formula  space group  method  result
Ca2La3Ge3  No. 193  r²SCAN+rVV10  unit cell volume (16 atoms) 463.4 Å³
Ca2SbAu  I4/mmm  r²SCAN+D3(BJ)  unit cell volume (8 atoms) 204.4 Å³; volume per atom 25.55 Å³
AgCuZnGeTe4  No. 82  r²SCAN+rVV10  unit-cell volume (Z = 2) 453.6 Å³
FeSc3O6  No. 1  r²SCAN+U  volume of the unit cell 923.2 Å³; number of atoms in the cell 80
ThMnSiO  No. 129  r²SCAN  unit-cell volume (Z = 2) 138.1 Å³
Ta4Nb2Mo  Cmmm  LDA  unit cell volume (14 atoms) 242.5 Å³
MgVO3  No. 63  r²SCAN+U  volume of the unit cell 277.8 Å³; number of atoms in the cell 20
B2S3  R-3c  r²SCAN+rVV10  conventional cell volume (hexagonal axes) 534.5 Å³; number of formula units Z 6
C20H14N2S6  No. 14  r²SCAN+D3(BJ)  conventional cell volume 973.8 Å³; number of atoms in the cell 84
LaScAl2O6  P4/mmm  MACE-MPA-0 (machine-learned potential)  conventional cell volume 103.5 Å³; number of atoms in the cell 10
La4Ti4O12NF  No. 216  r²SCAN+U  cell volume V 1145 Å³; number of atoms in the cell 88
LaCuO3  No. 167  r²SCAN+U  volume of the unit cell (hexagonal axes) 346.2 Å³; number of formula units Z 6
Ta2Si3C4Ge  No. 156  rev-vdW-DF2  unit-cell volume 129.0 Å³; number of formula units Z 1
TlInP2Se6  No. 2  SCAN  cell volume (20 atoms) 556.2 Å³
TiAg2  No. 129  EAM (force field)  unit cell volume (Z = 2) 105.0 Å³
MoCrSi2  P21  SevenNet-0 (machine-learned potential)  volume of the conventional unit cell 107.7 Å³; number of formula units Z 2